Computed values

crystal	symmetry	theory	result
NbW2Pt2Si6	Cm, no. 8	DFT (PBEsol)	unit cell volume (Z = 2) 315.3 Å³
AlZr	P-3m1, no. 164	HSE06 hybrid DFT	unit cell volume 81.86 Å³; number of formula units Z 2
Ni14GaSn	P4/mmm, no. 123	r2SCAN meta-GGA	unit cell volume 179.5 Å³; number of atoms in the cell 16
Cu3Ag	P63/mmc, no. 194	DFT (PBEsol)	unit cell volume (Z = 2) 101.9 Å³
Mg2TaPt3	P4/mmm	MACE-MPA-0 (machine-learned potential)	unit cell volume 96.22 Å³; number of formula units Z 1
CaBiN	Pmmn	SCAN+rVV10	unit cell volume (6 atoms) 127.8 Å³
Pb3SnS4	P4/mmm, no. 123	LAK	unit cell volume 221.5 Å³; number of formula units Z 1
TbVB4	Pbam, no. 55	r2SCAN meta-GGA	unit cell volume (24 atoms) 241.4 Å³
HgGa2F6	Fd-3m, no. 227	r²SCAN+rVV10	unit cell volume (Z = 8) 1030 Å³; volume per atom 14.31 Å³
MgPt2Sn2	P-4m2	DFT (PBEsol)	unit cell volume (Z = 1) 116.4 Å³
ScAsS3	P21/m	r²SCAN+rVV10	unit cell volume (10 atoms) 212.8 Å³; volume per atom 21.28 Å³
Ta2WN3	P-6m2, no. 187	PET-OMat-S (machine-learned potential)	unit cell volume 64.71 Å³; number of formula units Z 1
SbTe4	R-3m, no. 166	rev-vdW-DF2	unit cell volume (hexagonal axes) 481.1 Å³; number of atoms in the cell 15; volume per atom 32.07 Å³
Nb2CSe2	R-3m	rev-vdW-DF2	unit cell volume (hexagonal axes, Z = 3) 259.8 Å³
L12 PdAu3	Pm-3m	AM05	unit cell volume (Z = 1) 64.95 Å³; volume per atom 16.24 Å³
Sc5Ru4Rh	P4/mmm, no. 123	r2SCAN meta-GGA	unit cell volume 163.1 Å³; number of formula units Z 1; volume per atom 16.31 Å³
PdPtZn3	Cmcm, no. 63	r2SCAN meta-GGA	unit cell volume (Z = 4) 280.2 Å³
zinc blende ZnO	-	HSE06 hybrid DFT	unit cell volume 95.44 Å³; number of atoms in the cell 8
InGa3As3P	Amm2, no. 38	DFT (PBEsol)	unit cell volume 373.6 Å³; number of formula units Z 2
Bi2WO6 (BWO)	Aea2, no. 41	MACE-MPA-0 (machine-learned potential)	unit cell volume (36 atoms) 525.6 Å³
hexagonal phosphorus(V) oxide	-	MACE-MPA-0 (a learned potential that was trained on PBE), at its own relaxed structure and not DFT's	unit cell volume (hexagonal axes, 84 atoms) 1519 Å³; volume per atom 18.08 Å³
Nb3Sn2S5Se5	P3m1, no. 156	r²SCAN+D3(BJ)	unit cell volume 332.5 Å³; number of atoms in the cell 15
Ca2TlGaN2	P4mm, no. 99	SG4	unit cell volume 102.3 Å³; number of atoms in the cell 6
C15 HfV2	Fd-3m	SevenNet-0 (machine-learned potential)	unit cell volume (24 atoms) 391.8 Å³; volume per atom 16.32 Å³
Rb2LaBiTe3S	Pm, no. 6	HSE06 hybrid DFT	unit cell volume (8 atoms) 303.1 Å³; volume per atom 37.89 Å³
Sr2HfSnO6	I4/m, no. 87	SevenNet-l3i5 (machine-learned potential)	unit cell volume (Z = 2) 276.9 Å³
NbTe2 (niobium ditelluride)	R3m, no. 160	optB88-vdW	unit cell volume (hexagonal axes, Z = 3) 257.4 Å³
LiBaBO3	C2/m	OFR2	unit cell volume (Z = 4) 290.6 Å³; volume per atom 12.11 Å³
Ga2AlSb3	P3m1, no. 156	DFT (PBE)	unit cell volume (6 atoms) 180.5 Å³
KAgMnTe2	P4/nmm, no. 129	r²SCAN+rVV10	unit cell volume (Z = 2) 295.5 Å³
RbCdBr3 (rubidium cadmium bromide)	Pnma, no. 62	r²SCAN+rVV10	unit cell volume (Z = 4) 615.0 Å³
AgCuGa2Se4	Amm2, no. 38	r2SCAN meta-GGA	unit cell volume (16 atoms) 373.2 Å³